First-principles data

PET-OMat-S (machine-learned potential) predicts that Ba2N (11-20) (R-3m) (7.9 Å film) has a surface energy σ of 0.1 J m-2.

PET-OMat-S (machine-learned potential) predicts that AlAg6Co (P4/mmm) has a θD^el of 224.1 K.

DFT (r2SCAN) predicts that Au2Cu4Ni (I4/mmm) has a Ni 3d PDOS at EF (states/eV/Ni atom) of 0.81, a Cu 3d PDOS at EF (states/eV/Cu atom) of 0.14 and an Au 5d PDOS at EF (states/eV/Au atom) of 0.090.

DFT (r2SCAN) predicts that Co3Mn4 (R-3) has a Mn 3d PDOS at EF (states/eV/Mn atom) of 0.42 and a Co 3d PDOS at EF (states/eV/Co atom) of 0.58.